We ran DFT (PBEsol) on In3GaSb4 in Amm2 and found that its unit cell volume (16 atoms) is 560.0 Å³. We ran DFT (PBEsol) on ordered PtGa₀.₂₅Al₀.₇₅ in P4/mmm, No. 123 and found that its unit cell volume (8 atoms) is 115.3 Å³ and its volume per atom is 14.41 Å³. We ran SevenNet-l3i5 (machine-learned potential) on ScAgCd₂ in Fm3̄m, No. 225 and found that its unit cell volume (16 atoms) is 325.4 Å³ and its volume per atom is 20.34 Å³. We ran r²SCAN+rVV10 on CoPtSb₆ in C2/m, No. 12 and found that its unit cell volume is 791.4 Å³, its number of formula units Z is 4 and its volume per atom is 24.73 Å³. We ran r²SCAN+rVV10 on Cs₃OI in Pm3̄m, No. 221 and found that its unit cell volume (5 atoms) is 194.8 Å³ and its volume per atom is 38.96 Å³. We ran r²SCAN+D3(BJ) on Ta4ReSe10 in Cm and found that its unit cell volume (30 atoms) is 646.4 Å³. When Ti₂VMoN₂ in Imm2, No. 44 is calculated with DFT (PBEsol), the unit cell volume (12 atoms) is 140.2 Å³. When IrBeAl in I4mm is calculated with DFT (r2SCAN), the unit cell volume is 71.58 Å³ and the number of formula units Z is 2. We ran DFT (r2SCAN) on AlB₂N₂P in P3m1, No. 156 and found that its unit cell volume (Z = 1) is 57.36 Å³ and its volume per atom is 9.560 Å³. We ran DFT (r2SCAN) on Li₂MnRhP₂ in P4/nmm, No. 129 and found that its unit cell volume (12 atoms) is 184.7 Å³. We ran r²SCAN+rVV10 on ZnI2 in P1 and found that its unit cell volume is 432.1 Å³ and its number of atoms in the cell is 12. We ran DFT (PBE) on CuAgO in F4̄3m, No. 216 and found that its unit cell volume is 166.8 Å³, its number of formula units Z is 4 and its volume per atom is 13.90 Å³. When CeB3C3 in Pm-3n is calculated with DFT (r2SCAN), the unit cell volume (Z = 2) is 116.8 Å³. We ran DFT (LDA) on NiCuSn₄ in P4/mmm, No. 123 and found that its unit cell volume is 121.9 Å³ and its number of atoms in the cell is 6. When Fe₆CoNiB₈ in C2, No. 5 is calculated with DFT (PBEsol), the unit cell volume is 248.2 Å³, the number of formula units Z is 2 and the volume per atom is 7.755 Å³. When YPtAu in Cmcm, No. 63 is calculated with DFT (r2SCAN), the unit cell volume is 248.8 Å³, the number of formula units Z is 4 and the volume per atom is 20.73 Å³. When YCuO₂ in P2/c, No. 13 is calculated with r²SCAN+U, the unit cell volume is 115.8 Å³ and the number of atoms in the cell is 8. We ran rVV10 on oxygen difluoride (OF₂) in I4₁/amd, No. 141 (remark: doubtful: two programs disagree under rVV10) and found that its unit cell volume is 377.0 Å³ and its number of atoms in the cell is 24. When TlCuHfTe₂Se in Cmcm, No. 63 is calculated with r²SCAN+rVV10, the unit cell volume is 621.6 Å³ and the number of formula units Z is 4. When Mg3In in P63/mmc is calculated with HISS, the unit cell volume (Z = 2) is 179.4 Å³. We ran r²SCAN+rVV10 on SnBi₂Te in P4/nmm, No. 129 and found that its unit cell volume is 265.5 Å³ and its number of formula units Z is 2. When Hf₂Zr₃S₁₀ in R3̄m, No. 166 is calculated with DFT (PBE), the unit cell volume (hexagonal axes) is 913.5 Å³ and the number of formula units Z is 3. We ran PET-OMat-S (machine-learned potential) on Mg5Sn3Se8 in R-3m and found that its unit cell volume (hexagonal axes, Z = 3) is 1141 Å³. We ran DFT (r2SCAN) on Er2MoO6 in P2/c and found that its unit cell volume (36 atoms) is 433.1 Å³.